Simulation summary

[HSE06] L10 AuCu (No. 123), -0.8% uniaxial strain along [001]: wavenumber of the lowest-lying optical phonon at the Brillouin zone centre (negative if imaginary) = 131.7 cm-1
[r2SCAN] Cu₂ZnPbSe₄ (No. 121): wavenumber of the lowest-lying optical phonon at the Brillouin zone centre (negative if imaginary) = 55.90 cm-1
[PBEsol] CoCuSn2 (I-4m2): wavenumber of the lowest-lying optical phonon at the Brillouin zone centre (negative if imaginary) = 49.75 cm-1
[r2SCAN] Li2SnGeTe4 (Fmm2): wavenumber of the lowest-lying optical phonon at the Brillouin zone centre (negative if imaginary) = 36.74 cm-1
[HSE06] PdSnSb₂ (No. 65): wavenumber of the lowest-lying optical phonon at the Brillouin zone centre (negative if imaginary) = 48.48 cm-1
[LDA] LiAgGa2S4 (I-42m): wavenumber of the lowest-lying optical phonon at the Brillouin zone centre (negative if imaginary) = 60.78 cm-1
[PET-OMat-S (machine-learned potential)] NaKZnS₂ (No. 156): wavenumber of the lowest-lying optical phonon at the Brillouin zone centre (negative if imaginary) = -116.7 cm-1
[PBEsol] MgIr₂Ga (No. 123): wavenumber of the lowest-lying optical phonon at the Brillouin zone centre (negative if imaginary) = 84.77 cm-1
[HSE06] NaSr₂LaSe₄ (No. 10): wavenumber of the lowest-lying optical phonon at the Brillouin zone centre (negative if imaginary) = 63.36 cm-1
[MEAM (force field)] rock-salt niobium carbide (No. 225), +2.25% uniaxial strain along [111]: wavenumber of the lowest-lying optical phonon at the Brillouin zone centre (negative if imaginary) = 505.1 cm-1
[r2SCAN] NbW₂Mo₉ (No. 71), -0.75% biaxial strain in the (010) plane: wavenumber of the lowest-lying optical phonon at the Brillouin zone centre (negative if imaginary) = 139.3 cm-1
[PBEsol] MoIrAl (Imma): wavenumber of the lowest-lying optical phonon at the Brillouin zone centre (negative if imaginary) = -58.46 cm-1